{"compound": "Bi₂ScAlO₆", "space_group": "P6̄m2", "method": "PBE", "reciprocal of the direction-averaged inverse hole effective mass [m0]": 1.390}
{"compound": "tetragonal rutile SnO₂", "method": "PBE", "reciprocal of the direction-averaged inverse hole effective mass [m0]": 1.455}
{"compound": "BaMg₂BiAs", "space_group": "C2/m", "method": "optB88-vdW", "reciprocal of the direction-averaged inverse hole effective mass [m0]": 0.144}
{"compound": "Mg₂ZnO₃", "space_group": "I4/mmm", "method": "PBEsol", "reciprocal of the direction-averaged inverse hole effective mass [m0]": 0.833, "Hill shear modulus [GPa]": 104.5, "Hill Young's modulus EH [GPa]": 259.7, "C11 [GPa]": 317.2, "C12 [GPa]": 71.42}
{"compound": "Ba3ZrTi2O9", "space_group": "Pmm2", "method": "PBEsol", "remark": "doubtful", "reciprocal of the direction-averaged inverse hole effective mass [m0]": 1.278}
{"compound": "GaB₂N₂P", "space_group": "P3m1", "system": "on the lattice of AlB2N2P", "method": "r2SCAN", "reciprocal of the direction-averaged inverse hole effective mass [m0]": 0.356}
{"compound": "LaAlTa₂S₈", "space_group": "Cm", "method": "r2SCAN+rVV10", "reciprocal of the direction-averaged inverse hole effective mass [m0]": 1.812}
{"compound": "ZrSiC2", "space_group": "P3m1", "system": "-1.6% biaxial strain in the (0001) plane", "method": "LDA", "reciprocal of the direction-averaged inverse hole effective mass [m0]": 1.004}
{"compound": "antifluorite Li₂S", "space_group": "Fm3̄m", "system": "+1.2% biaxial strain in the (111) plane", "method": "PBE", "reciprocal of the direction-averaged inverse hole effective mass [m0]": 0.728}
{"compound": "GeSi3", "space_group": "R3m", "method": "PBEsol", "reciprocal of the direction-averaged inverse hole effective mass [m0]": 0.184, "Hill shear modulus [GPa]": 59.51, "Hill Young's modulus EH [GPa]": 145.5, "C11 [GPa]": 174.6, "C12 [GPa]": 48.72}
{"compound": "InSc₂AlO₆", "space_group": "R3", "method": "LDA", "reciprocal of the direction-averaged inverse hole effective mass [m0]": 1.592, "Hill shear modulus [GPa]": 85.37, "Hill Young's modulus EH [GPa]": 224.8, "C11 [GPa]": 347.9, "C12 [GPa]": 179.3, "C13 [GPa]": 132.3}
{"compound": "cuprite Cu₂O", "system": "+1% biaxial strain in the (001) plane, other dimensions held", "observed": "unstrained Cu2O (Pn-3m): hole mass 0.56 m_e", "method": "PBE+D3", "reciprocal of the direction-averaged inverse hole effective mass [m0]": 0.358}
{"compound": "Ga3AlP4", "space_group": "P-43m", "system": "on the lattice of Ga3AlAs4", "method": "LDA", "reciprocal of the direction-averaged inverse hole effective mass [m0]": 0.186}
{"compound": "Cu₂ScGaO₄", "space_group": "R3̄m", "system": "1 + 1 superlattice", "method": "optB88-vdW", "remark": "doubtful", "reciprocal of the direction-averaged inverse hole effective mass [m0]": 2.344}
{"compound": "Pb₂TiSnO₆", "space_group": "Pmm2", "method": "PBEsol", "reciprocal of the direction-averaged inverse hole effective mass [m0]": 0.663}
{"compound": "cubic K₃Bi", "system": "at 0.5 GPa", "method": "LDA", "remark": "doubtful", "reciprocal of the direction-averaged inverse hole effective mass [m0]": 0.262}
{"compound": "GeSi₇", "space_group": "P4̄m2", "method": "PBEsol", "reciprocal of the direction-averaged inverse hole effective mass [m0]": 0.205, "Hill shear modulus [GPa]": 60.55, "Hill Young's modulus EH [GPa]": 148.6, "C11 [GPa]": 179.4, "C12 [GPa]": 33.12}
{"compound": "Al3P2N", "space_group": "Imm2", "method": "PBEsol", "remark": "doubtful: the gap is so narrow that the bands may be inverted", "reciprocal of the direction-averaged inverse hole effective mass [m0]": 0.499}
{"compound": "wurtzite BP", "method": "GFN1-xTB (tight binding)", "reciprocal of the direction-averaged inverse hole effective mass [m0]": 0.293}
{"compound": "RbSn2P3O12", "space_group": "R-3", "system": "+1.6% uniaxial strain along [0001]", "method": "r2SCAN", "remark": "doubtful", "reciprocal of the direction-averaged inverse hole effective mass [m0]": 9.242}
{"compound": "hexagonal Li₃P", "method": "PBEsol", "reciprocal of the direction-averaged inverse hole effective mass [m0]": 0.650, "Hill shear modulus [GPa]": 35.46, "Hill Young's modulus EH [GPa]": 82.55, "C11 [GPa]": 102.0, "C12 [GPa]": 22.10}
{"compound": "Zr₃Si₃N₈", "space_group": "R3", "method": "TPSS", "reciprocal of the direction-averaged inverse hole effective mass [m0]": 1.555}
{"compound": "B₆N₅P", "space_group": "Cm", "system": "-2% biaxial strain in the (010) plane", "method": "r2SCAN+D3(BJ)-ATM", "reciprocal of the direction-averaged inverse hole effective mass [m0]": 0.348, "ΔE vs. the undeformed cell [meV per atom]": 15.21, "average in-plane stress (σxx + σyy)/2 (tensile > 0) [GPa]": -18.65}
{"compound": "MgCdSe₂", "space_group": "P3m1", "system": "on the lattice of MgZnSe2", "method": "PBEsol", "reciprocal of the direction-averaged inverse hole effective mass [m0]": 0.358}
{"compound": "zinc-blende BeTe", "system": "+1% uniaxial strain along [111], other dimensions held", "method": "PBEsol", "reciprocal of the direction-averaged inverse hole effective mass [m0]": 0.279, "ΔE vs. the undeformed cell [meV per atom]": 0.732, "stress along the uniaxial loading direction (positive for tension) [GPa]": 1.266}
{"compound": "NaNCO", "space_group": "R3m", "method": "LAK", "reciprocal of the direction-averaged inverse hole effective mass [m0]": 2.157}
{"compound": "InAl₂PAs₂", "space_group": "I4̄m2", "system": "-0.75% biaxial strain in the (001) plane", "method": "r2SCAN", "reciprocal of the direction-averaged inverse hole effective mass [m0]": 0.249}
{"compound": "InAlN₂", "space_group": "Pna2₁", "system": "-1% uniaxial strain along [010]", "method": "r2SCAN", "reciprocal of the direction-averaged inverse hole effective mass [m0]": 0.722, "ΔE vs. the undeformed cell [meV per atom]": 0.993, "stress along the uniaxial loading direction (positive for tension) [GPa]": -2.350}
{"compound": "rock-salt KCl", "method": "r2SCAN+D4", "reciprocal of the direction-averaged inverse hole effective mass [m0]": 1.700}
{"compound": "MgO", "space_group": "Fm3̄m", "system": "at 3 GPa", "method": "r2SCAN+D4", "reciprocal of the direction-averaged inverse hole effective mass [m0]": 0.897}
{"compound": "NaBiTi₂O₆", "space_group": "P4mm", "system": "at 4 GPa", "method": "GLLB-SC", "reciprocal of the direction-averaged inverse hole effective mass [m0]": 0.583}
{"compound": "2H-AgGaO₂", "method": "WC", "remark": "doubtful", "reciprocal of the direction-averaged inverse hole effective mass [m0]": 1.493}